{"compound": "Eu2BiS4", "space_group": "Pnma", "method": "DFT (r2SCAN)", "net magnetic moment [μB per formula unit]": 13.00}
{"compound": "Cu(NH3)2CO3", "space_group": "P2_1/c", "method": "r²SCAN+U+rVV10", "net magnetic moment [μB per formula unit]": 0.00}
{"compound": "LiDyO2", "space_group": "P2_1/c", "method": "DFT (r2SCAN)", "remark": "4f moments left out", "net magnetic moment [μB per formula unit]": 0.00}
{"compound": "Fr4SnTe4", "space_group": "P-42_1c", "method": "r²SCAN+rVV10", "net magnetic moment [μB per formula unit]": 0.00}
{"compound": "RaBaOSe", "space_group": "P4/nmm", "method": "DFT (r2SCAN)", "net magnetic moment [μB per formula unit]": 0.00}
{"compound": "MgAl3GeN5", "space_group": "Pm", "method": "DFT (r2SCAN)", "net magnetic moment [μB per formula unit]": 0.00}
{"compound": "NaBr2Cl", "space_group": "P4/mmm", "method": "r²SCAN+rVV10", "net magnetic moment [μB per formula unit]": 0.00}
{"compound": "Ag3VO4", "space_group": "C2/c", "method": "hybrid DFT (HSE06)", "net magnetic moment [μB per formula unit]": 0.00}
{"compound": "SnNb3(PO4)6", "space_group": "R3", "method": "DFT (r2SCAN)", "net magnetic moment [μB per formula unit]": 1.00}
{"compound": "Tc6RuPt", "space_group": "P-6m2", "method": "DFT (r2SCAN)", "net magnetic moment [μB per formula unit]": 0.00}
{"compound": "La2MnAlO6", "space_group": "R-3", "method": "DFT (r2SCAN)", "remark": "another spin order may be lower", "net magnetic moment [μB per formula unit]": 4.0}
{"compound": "LiPt2In4", "space_group": "P4/mmm", "method": "DFT (r2SCAN)", "net magnetic moment [μB per formula unit]": 0.00}